BO4ScSr [Pnma]
functional: DFT-r2SCAN
energy above hull: 31 meV/atom
cohesive energy: 6.65 eV/atom
density: 3.93 g/cm³

strontium nickel molybdate [P21/c]
functional: r2SCAN+U
energy above hull: 0.0 meV/atom
density: 5.80 g/cm³

C12H12Cl3FN4O3S [P1]
functional: r2SCAN+rVV10
energy above hull: 248 meV/atom
cohesive energy: 4.69 eV/atom
density: 1.74 g/cm³

CrIn2O6Zn [P1]
functional: r2SCAN+U
energy above hull: 93 meV/atom
density: 6.54 g/cm³

CrGeNaS3 [P21/m]
functional: r2SCAN+rVV10
energy above hull: 12 meV/atom
cohesive energy: 3.97 eV/atom
density: 3.40 g/cm³

MnO4Zn3 [I-42m]
functional: r2SCAN+U
energy above hull: 22 meV/atom
density: 5.36 g/cm³

AuRhS2 [R-3m]
functional: DFT-r2SCAN
energy above hull: 0.0 meV/atom
cohesive energy: 4.20 eV/atom
density: 7.96 g/cm³
formation energy with spin-orbit coupling: -0.497 eV/atom

Ba3NdO9Ru2 [P63/m]
functional: DFT-r2SCAN
remark: 4f levels left out
energy above hull: 0.0 meV/atom
density: 6.55 g/cm³
net moment without 4f moments: 0.00 μB per formula unit

CaCl8IrLi2 [P-1]
functional: r2SCAN+rVV10
energy above hull: 43 meV/atom
cohesive energy: 3.61 eV/atom
density: 3.19 g/cm³
formation energy with spin-orbit coupling: -1.661 eV/atom
cohesive energy with spin-orbit coupling: 3.54 eV/atom

C6H16F2N4O2 [P1]
functional: r2SCAN+rVV10
energy above hull: 102 meV/atom
cohesive energy: 4.25 eV/atom
density: 1.53 g/cm³

Ag2Cs2Te4U [C2/m]
functional: r2SCAN+rVV10
energy above hull: 8 meV/atom
cohesive energy: 3.59 eV/atom
density: 6.52 g/cm³
formation energy with spin-orbit coupling: -0.923 eV/atom

K2TlIrBr6 [R-3]
functional: r2SCAN+rVV10
energy above hull: 44 meV/atom
cohesive energy: 3.16 eV/atom
density: 4.94 g/cm³
formation energy with spin-orbit coupling: -1.076 eV/atom